DFT results

We ran r2SCAN on Cu2CdSiTe4 (#5) and found that its onset energy of strong light absorption (abs. coeff. 10/μm) is 1.450 eV, its R(589 nm) is 29.89 %, its refractive index at 589 nm is 3.249, its extinction coefficient at 589 nm is 0.696, its refractive index at 193 nm is 1.712 and its extinction coefficient at 193 nm is 2.127.